crystal & space group & theory & logarithmically averaged phonon energy ħω_log [meV] & λ⟨ω²⟩ [meV²] \\
\hline
Ca$_4$In$_2$N & Cmmm & DFT (PBEsol) & 12.4 & 70 \\
YGe & Pnma & DFT (PBEsol) & 17.4 & 97 \\